| Compound | Space group | Method | Result |
|---|---|---|---|
| monoclinic ordered AgAlSe₀.₅S₁.₅ | #5 | HSE06 hybrid DFT | unit cell volume (16 atoms) 355.0 Å³ |
| trigonal ordered Ga₀.₅Al₀.₅P₀.₅Sb₀.₅ | #156 | PBE+D3(BJ) | volume of the unit cell 96.69 Å³; number of atoms in the cell 4 |
| cubic ordered BaZr₀.₅Ti₀.₅Se₃ | #225 | r2SCAN+rVV10 | conventional cell volume (40 atoms) 1083 Å³ |
| tetragonal MoGe₂ | - | PW91 | conventional cell volume 93.18 Å³; number of atoms in the cell 6 |
| LiEu2Cd | I4/mmm | r2SCAN meta-GGA | cell volume 244.7 Å³; number of atoms in the cell 8 |
| YCoB2 | Pnma | r2SCAN meta-GGA | unit cell volume (Z = 4) 183.5 Å³ |
| CoSn2O2F3 | C2/m | r2SCAN+U+rVV10 | unit cell volume 463.0 Å³; number of formula units Z 4 |
| gamma-Sn₃N₄ | - | r2SCAN meta-GGA | unit cell volume 738.1 Å³; number of formula units Z 8 |
| orthorhombic Pd₄Pt₂Si₃ | #38 | PET-OMat-S (machine-learned potential) | volume of the unit cell (Z = 2) 263.5 Å³ |
| alpha-quartz GeO₂ | - | WC | unit cell volume 118.1 Å³; number of formula units Z 3 |
| orthorhombic LaCoGa₂ | #63 | r2SCAN meta-GGA | cell volume 313.0 Å³; number of atoms in the cell 16 |
| Pt3Ag2 | I4/mmm | DFT (PBEsol) | unit cell volume (10 atoms) 155.8 Å³ |
| cubic Rb₂PbCdF₆ | #225 | r2SCAN meta-GGA | unit-cell volume (Z = 4) 780.0 Å³ |
| monoclinic Ru₂P₃N | #6 | OFR2 | conventional cell volume (6 atoms) 78.27 Å³; volume per atom 13.04 Å³ |
| monoclinic C₁₈H₁₀Te₂ | #14 | r2SCAN+D4 | cell volume 694.4 Å³; number of atoms in the cell 60 |
| orthorhombic KCu₂VSe₄ | #28 | r2SCAN+rVV10 | unit cell volume 413.1 Å³; number of formula units Z 2 |